| Formula | Symmetry | Functional | Worst-axis resistivity scaling figure of merit ρ0 × λ [×10⁻¹⁶ Ω m²] |
|---|---|---|---|
| Mg6Zn5Sn | Immm | r²SCAN | 10.9 |
| Ca3Pt4Si4 | Immm | r²SCAN | 28.9 |
| Sr2Pd12Si7 | P-6 | r²SCAN | 29.0 |
| La2PtCu3 | Pmm2 | r²SCAN | 16.0 |